Calculated properties

Task: estimate the PBEsol result for rhombohedral Mg₄ZnS₅ (R3m, no. 160).
Answer: bulk modulus 62 GPa

Q: What does r²SCAN give for tetragonal Rh₂GaAl (P4/mmm, no. 123)?
A: The bulk modulus is 216 GPa.

Task: estimate the r²SCAN result for Sr3Ru4O12 (I4/mmm).
Answer: bulk modulus 174 GPa

Q: What does r²SCAN give for Y2Al3Si (P6/mmm) (no spin)?
A: The bulk modulus is 79 GPa.

Task: estimate the r²SCAN result for cubic CuTi₄S₈ (F4̄3m, no. 216).
Answer: bulk modulus 75 GPa

Task: estimate the r²SCAN result for hexagonal Y₃CuAl₃Sn₂ (P6̄2m, no. 189).
Answer: bulk modulus 78 GPa

Task: estimate the r²SCAN result for cubic Al (P4₁32, no. 213).
Answer: bulk modulus 81 GPa
In experiments on Al (Fm-3m), the bulk modulus is 75 GPa (293 K).

Task: estimate the r2SCAN+rVV10 result for InSn2Bi (I4/mmm).
Answer: bulk modulus 52 GPa

Q: What does r²SCAN give for Zr4C2ON (P2/m)?
A: The bulk modulus is 230 GPa.

Q: What does r²SCAN give for cubic Co₈N (Fm3̄m, no. 225)?
A: The bulk modulus is 221 GPa.

Q: What does r²SCAN give for NiCoSe4 (P2/m)?
A: The bulk modulus is 54 GPa.

Task: estimate the r²SCAN result for rhombohedral Cs₄MgP₂ (R3̄m, no. 166).
Answer: bulk modulus 13 GPa